Computed values

I-42d CuInS2(110) on I-42d ZnGeP2(110) by r2SCAN+rVV10 => ideal work of separation 1.67 J m-2, smallest atom-to-atom distance between the two slabs 2.23 Å, interface dipole -0.10 eV
tetragonal Ta3B2(100) grown on cubic Cu(100), coincidence cell 4 by r2SCAN+rVV10 => work of separation W_sep 4.37 J m-2, shortest nearest-neighbour distance across the interface 2.01 Å, CPD -0.854 eV
orthorhombic SrIn2O4(001) grown on cubic Sc2O3(100) by r2SCAN+rVV10 => work of separation W_sep 1.97 J m-2, shortest nearest-neighbour distance across the interface 1.96 Å, interface dipole 0.59 eV
orthorhombic VB(010) grown on cubic TiN(100) by r2SCAN+rVV10 => work of separation W_sep 6.02 J m-2, shortest nearest-neighbour distance across the interface 1.96 Å, CPD 1.17 eV
orthorhombic MgGeN2(010) grown on hexagonal MoSe2(0001) by r2SCAN+rVV10 => work of separation W_sep 0.359 J m-2, shortest nearest-neighbour distance across the interface 3.19 Å, interface dipole -0.0695 eV
cubic LaS(100) grown on tetragonal InGaP2(100) [zincblende (110)] by r2SCAN+rVV10 (remark: this method failed a lab check: work of separation) => work of separation W_sep 1.22 J m-2
orthorhombic Ca3SiO(100) grown on monoclinic Y2SiO5(20-1) by r2SCAN+rVV10 => work of separation W_sep 1.13 J m-2, shortest nearest-neighbour distance across the interface 2.28 Å, interface dipole 0.30 eV
Immm RbO(001) on Fm-3m MgO(100) by r2SCAN+rVV10 => work of separation W_sep 0.162 J m-2, shortest nearest-neighbour distance across the interface 3.46 Å, interface dipole 0.364 eV
tetragonal AlInAs2(001) [zincblende (100)] grown on hexagonal CuScO2(11-20) by r2SCAN+rVV10 => work of separation W_sep 1.05 J m-2, shortest nearest-neighbour distance across the interface 2.20 Å, interface dipole 1.29 eV
Fm-3m NaCl(100) on Fm-3m BaO(100), fit 2 by r2SCAN+rVV10 => work of separation W_sep 0.273 J m-2, shortest nearest-neighbour distance across the interface 2.38 Å, interface dipole 0.686 eV
hexagonal NbAu2(10-10) grown on hexagonal Ru(10-11), coincidence cell 2 by r2SCAN+rVV10 => work of separation W_sep 5.39 J m-2, shortest nearest-neighbour distance across the interface 2.42 Å, CPD -1.01 eV
orthorhombic YScO3(100) grown on monoclinic Y2MoO6(010) by r2SCAN+rVV10 => work of separation W_sep 2.05 J m-2, shortest nearest-neighbour distance across the interface 2.02 Å, interface dipole -0.55 eV
cubic DyH2(111) grown on tetragonal TiAl(101) by r2SCAN+rVV10 => work of separation W_sep 2.02 J m-2, shortest nearest-neighbour distance across the interface 1.97 Å, CPD -1.47 eV
cubic Au(100) grown on cubic Ca4Al6O13(100) by r2SCAN+rVV10 (remark: this method failed a lab check: work of separation) => work of separation W_sep 0.62 J m-2
cubic SrN2O6(110) grown on orthorhombic NaMgF3(001), coincidence cell 3 by r2SCAN+rVV10 => work of separation W_sep 0.668 J m-2, shortest nearest-neighbour distance across the interface 2.05 Å, interface dipole 0.214 eV
P-3m1 Sc2C(0001) on P63/mmc Sm(0001) by r2SCAN+rVV10 => work of separation W_sep 2.30 J m-2, shortest nearest-neighbour distance across the interface 3.34 Å, CPD 1.06 eV
Pm-3m Fe4N(100) on Pnma SrRuO3(010) by r2SCAN+rVV10 => work of separation W_sep 4.56 J m-2, shortest nearest-neighbour distance across the interface 1.80 Å, CPD -0.62 eV
Ni(111) bonded to La2O3(0001) by r2SCAN+rVV10 (remark: this method failed a lab check: a work of adhesion's change between two substrates) => work of separation W_sep 1.38 J m-2, effective work of adhesion min(W_sep, 2γ_metal) 1.38 J m-2, wetting angle θ 116 °
cubic CaF2(111) grown on orthorhombic BaCu2S2(101) by r2SCAN+rVV10 => work of separation W_sep 0.881 J m-2, shortest nearest-neighbour distance across the interface 2.30 Å, interface dipole -1.17 eV
tetragonal InGaAs2(100) [zincblende (110)] grown on cubic Ca2Ta2O7(110) by r2SCAN+rVV10 => work of separation W_sep 0.41 J m-2, shortest nearest-neighbour distance across the interface 1.92 Å, interface dipole 1.66 eV
cubic Nb(100) grown on hexagonal Si3N4(10-10), coincidence cell 3 by r2SCAN+rVV10 (remark: this method failed a lab check: work of separation) => work of separation W_sep 3.35 J m-2
cubic Cr(100) grown on orthorhombic PbZrO3(001) by r2SCAN+rVV10 (remark: this method failed a lab check: work of separation) => work of separation W_sep 2.47 J m-2
tetragonal LaSF(001) grown on tetragonal PrSF(001), coincidence cell 2 by r2SCAN+rVV10 => work of separation W_sep 0.278 J m-2, shortest nearest-neighbour distance across the interface 3.33 Å, interface dipole -0.0162 eV
R-3m MgAl2Se4(0001) on Cmcm CsCuO(110) by r2SCAN+rVV10 => work of separation W_sep 0.200 J m-2, shortest nearest-neighbour distance across the interface 3.63 Å, interface dipole 1.75 eV
cubic VFeSb(110) grown on SiO2(100) (I-42d) by r2SCAN+rVV10 => work of separation W_sep 1.20 J m-2, shortest nearest-neighbour distance across the interface 1.79 Å, interface dipole -0.77 eV
orthorhombic ZrGe(001) grown on cubic Fe3Al(111) by r2SCAN+rVV10 => work of separation W_sep 3.65 J m-2, shortest nearest-neighbour distance across the interface 2.43 Å, CPD 0.14 eV
hexagonal Pd2Ge(11-21) grown on orthorhombic Ag3Sn(001) by r2SCAN+rVV10 => work of separation W_sep 2.03 J m-2, shortest nearest-neighbour distance across the interface 2.71 Å, CPD 0.575 eV
C2/c Cu6Sn5(001) on I-42d ZnSiAs2(100) by r2SCAN+rVV10 (remark: this method failed a lab check: work of separation) => work of separation W_sep 1.10 J m-2
Zn(0001) bonded to NbC(001) by r2SCAN+rVV10 => work of separation W_sep 1.33 J m-2, effective work of adhesion min(W_sep, 2γ_metal) 1.15 J m-2, wetting angle θ 0 °, equilibrium interface separation deq 2.57 Å
tetragonal TaNi2(110) grown on cubic AlAs(110) by r2SCAN+rVV10 (remark: this method failed a lab check: work of separation) => work of separation W_sep 2.37 J m-2
W(110) on MgF2(110) (rutile structure) by r2SCAN+rVV10 (remark: this method failed a lab check: a work of adhesion's change between two substrates) => work of separation W_sep 0.73 J m-2, effective work of adhesion min(W_sep, 2γ_metal) 0.73 J m-2, wetting angle θ 145 °
tetragonal Nb5Te4(100) grown on cubic Cr(110) by r2SCAN+rVV10 => work of separation W_sep 1.21 J m-2, shortest nearest-neighbour distance across the interface 2.60 Å, CPD -0.70 eV